Simulation summary

optB86b-vdW predicts that ZrSnSe<sub>4</sub> (#44) has a unit cell volume of 313.1 Å³ and a number of atoms in the cell of 12.
r²SCAN+D4 predicts that Ta<sub>2</sub>O<sub>3</sub>Cl<sub>4</sub> (#12) has a unit cell volume of 773.3 Å³ and a number of atoms in the cell of 36.
PBE+D3(BJ) predicts that TiBr<sub>3</sub> (#148) has a conventional cell volume (hexagonal axes, Z = 6) of 635.8 Å³ and a volume per atom of 26.49 Å³.
GGA-PBEsol predicts that Ge<sub>6</sub>Si<sub>3</sub>C (#119) has a cell volume of 390.4 Å³ and a number of atoms in the cell of 20.